{"formula": "SrRh2B2", "sg": "I4/mmm", "xc": "r²SCAN", "current spin polarization P (majority minus minority) [%]": 0.00, "minimum plasma energy ħω_p over all directions [eV]": 1.78, "largest plasma energy ħω_p along any direction [eV]": 2.58, "resistivity × mean free path (ρλ) [10⁻¹⁶ Ω m²]": 49.2, "ρ × λ (best axis) [10⁻¹⁶ Ω m²]": 42.4, "ρ_0λ along the worst transport axis [10⁻¹⁶ Ω m²]": 72.5}
{"formula": "VMo3", "sg": "Fm-3m", "xc": "r²SCAN", "current spin polarization P (majority minus minority) [%]": 0.00, "minimum plasma energy ħω_p over all directions [eV]": 7.31, "largest plasma energy ħω_p along any direction [eV]": 7.31, "resistivity × mean free path (ρλ) [10⁻¹⁶ Ω m²]": 7.7, "ρ × λ (best axis) [10⁻¹⁶ Ω m²]": 7.7, "ρ_0λ along the worst transport axis [10⁻¹⁶ Ω m²]": 7.7}
{"formula": "NdSbTe4", "sg": "P4/nmm", "xc": "r²SCAN", "current spin polarization P (majority minus minority) [%]": 0.00, "minimum plasma energy ħω_p over all directions [eV]": 0.57, "largest plasma energy ħω_p along any direction [eV]": 8.13, "resistivity × mean free path (ρλ) [10⁻¹⁶ Ω m²]": 15.7, "ρ × λ (best axis) [10⁻¹⁶ Ω m²]": 10.5, "RMS Fermi velocity v_F,rms [10⁵ m/s]": 13.72}
{"formula": "Sc4SiN3", "sg": "P6_3/mmc", "xc": "r²SCAN", "current spin polarization P (majority minus minority) [%]": 0.00, "minimum plasma energy ħω_p over all directions [eV]": 1.56, "largest plasma energy ħω_p along any direction [eV]": 3.95, "resistivity × mean free path (ρλ) [10⁻¹⁶ Ω m²]": 28.5, "ρ × λ (best axis) [10⁻¹⁶ Ω m²]": 20.8, "ρ_0λ along the worst transport axis [10⁻¹⁶ Ω m²]": 109.1}
{"formula": "AgAl4", "sg": "R-3m", "xc": "r²SCAN", "current spin polarization P (majority minus minority) [%]": 0.00, "minimum plasma energy ħω_p over all directions [eV]": 8.20, "largest plasma energy ħω_p along any direction [eV]": 8.47, "resistivity × mean free path (ρλ) [10⁻¹⁶ Ω m²]": 9.1, "ρ × λ (best axis) [10⁻¹⁶ Ω m²]": 8.6, "ρ_0λ along the worst transport axis [10⁻¹⁶ Ω m²]": 9.3}
{"formula": "Fe5Al6", "sg": "I4/mmm", "xc": "r²SCAN", "current spin polarization P (majority minus minority) [%]": 0.00, "minimum plasma energy ħω_p over all directions [eV]": 0.67, "largest plasma energy ħω_p along any direction [eV]": 3.70, "resistivity × mean free path (ρλ) [10⁻¹⁶ Ω m²]": 19.2, "ρ × λ (best axis) [10⁻¹⁶ Ω m²]": 13.0, "ρ_0λ along the worst transport axis [10⁻¹⁶ Ω m²]": 411.3}
{"formula": "Hf5N2", "sg": "R-3m", "xc": "r²SCAN", "current spin polarization P (majority minus minority) [%]": 0.00, "minimum plasma energy ħω_p over all directions [eV]": 3.35, "largest plasma energy ħω_p along any direction [eV]": 3.52, "resistivity × mean free path (ρλ) [10⁻¹⁶ Ω m²]": 13.2, "ρ × λ (best axis) [10⁻¹⁶ Ω m²]": 12.9, "ρ_0λ along the worst transport axis [10⁻¹⁶ Ω m²]": 14.0}
{"formula": "YTiN2", "sg": "R-3m", "xc": "r²SCAN", "current spin polarization P (majority minus minority) [%]": 0.00, "minimum plasma energy ħω_p over all directions [eV]": 5.12, "largest plasma energy ħω_p along any direction [eV]": 5.64, "resistivity × mean free path (ρλ) [10⁻¹⁶ Ω m²]": 11.3, "ρ × λ (best axis) [10⁻¹⁶ Ω m²]": 9.8, "ρ_0λ along the worst transport axis [10⁻¹⁶ Ω m²]": 12.1}
{"formula": "Pt3Cu2In3", "sg": "Cmcm", "xc": "r²SCAN", "current spin polarization P (majority minus minority) [%]": 0.00, "minimum plasma energy ħω_p over all directions [eV]": 4.71, "largest plasma energy ħω_p along any direction [eV]": 6.12, "resistivity × mean free path (ρλ) [10⁻¹⁶ Ω m²]": 13.7, "ρ × λ (best axis) [10⁻¹⁶ Ω m²]": 11.9, "ρ_0λ along the worst transport axis [10⁻¹⁶ Ω m²]": 18.4}
{"formula": "LiIn2S4", "sg": "Fd-3m", "xc": "r2SCAN+rVV10", "current spin polarization P (majority minus minority) [%]": -97, "RMS Fermi velocity v_F,rms [10⁵ m/s]": 2.00, "minimum plasma energy ħω_p over all directions [eV]": 1.57, "resistivity × mean free path (ρλ) [10⁻¹⁶ Ω m²]": 43.1, "ρ × λ (best axis) [10⁻¹⁶ Ω m²]": 43.1, "ρ_0λ along the worst transport axis [10⁻¹⁶ Ω m²]": 43.1}